With r²SCAN, we obtain for Y$_{2}$RhPd [No. 225] an elastic constant C$_{11}$ of 158 GPa, an elastic constant C$_{12}$ of 80.5 GPa and an elastic constant C$_{44}$ of 33.8 GPa.

With r²SCAN, we obtain for Y$_{4}$Mg$_{3}$Zn [No. 123] an elastic constant C$_{11}$ of 70.9 GPa, an elastic constant C$_{12}$ of 33.9 GPa, an elastic constant C$_{13}$ of 39.3 GPa, an elastic constant C$_{33}$ of 61.3 GPa, an elastic constant C$_{44}$ of 48.0 GPa and an elastic constant C$_{66}$ of 41.7 GPa.

Calculations on MnPdPtCu [No. 216] with r²SCAN yield an elastic constant C$_{11}$ of 184 GPa, an elastic constant C$_{12}$ of 167 GPa and an elastic constant C$_{44}$ of 105 GPa.

Calculations on Ag$_{2}$GeSe$_{2}$S [No. 36] with r2SCAN+rVV10 yield an elastic constant C$_{44}$ of 10.4 GPa, an elastic constant C$_{55}$ of 13.7 GPa and an elastic constant C$_{66}$ of 11.3 GPa.

Calculations on LaCu$_{4}$Au$_{8}$ [No. 139] with r²SCAN yield an elastic constant C$_{11}$ of 205 GPa, an elastic constant C$_{12}$ of 99.8 GPa, an elastic constant C$_{13}$ of 103 GPa, an elastic constant C$_{33}$ of 175 GPa, an elastic constant C$_{44}$ of 19.9 GPa and an elastic constant C$_{66}$ of 29.3 GPa.

With r²SCAN, we obtain for Cu2C5NH4SCl [Pc] an elastic constant C$_{11}$ of 40.8 GPa, an elastic constant C$_{12}$ of 16.8 GPa, an elastic constant C$_{13}$ of 18.4 GPa, an elastic constant C$_{22}$ of 95.5 GPa, an elastic constant C$_{23}$ of 19.7 GPa and an elastic constant C$_{33}$ of 29.9 GPa.

With r2SCAN+rVV10, we obtain for Y3C [Immm] an elastic constant C$_{44}$ of 48.2 GPa, an elastic constant C$_{55}$ of 16.0 GPa and an elastic constant C$_{66}$ of 48.2 GPa.

Calculations on ZrSnSe4 [Imm2] with r2SCAN+rVV10 and r2SCAN yield an elastic constant C$_{44}$ of 2.9 GPa, an elastic constant C$_{55}$ of 16.2 GPa and an elastic constant C$_{66}$ of 25.5 GPa.